Fe(BF4)F (space group C2/c) was studied in r2SCAN+U, where its CB1–CB2 separation within the CBM spin channel equals 0.04 eV, its DOS effective mass m*_DOS (holes) equals 32 mₑ, its effective valence band density of states (300 K) equals 4.6e+21 cm⁻³ and its separation of the two highest valence bands in the VBM spin channel equals 1.67 eV.